Calculated properties

Calculations on BaCuSb [I41md] with r2SCAN+rVV10 yield a shear elastic modulus of 31.9 GPa, a Young's modulus of 79.1 GPa, a Poisson's ratio σ of 0.24, a calculated density of 6.27 g cm⁻³, an incompressibility K of 50.9 GPa and an A^U of 0.05.

With DFT (r2SCAN), we obtain for Ba₃Sr₄(BO₃)₃F₅ [P6₃mc, hexagonal] a second-order elastic constant C11 of 118 GPa, a second-order elastic constant C12 of 49.7 GPa, a second-order elastic constant C13 of 50.8 GPa, a second-order elastic constant C33 of 143 GPa and a second-order elastic constant C44 of 43.0 GPa.

Calculations on K₃Ce₃ZrS₈ [R3̄m, rhombohedral] with r2SCAN+rVV10 yield a valence-band separation E_v1 − E_v2 within the VBM spin channel of 0.00 eV and a ΔE to VB top of opposite spin of 0.03 eV.

Calculations on CaAuZn₁₁ [C2/m, monoclinic] with DFT (r2SCAN) yield a DOS at E_F of 0.34 per eV per atom.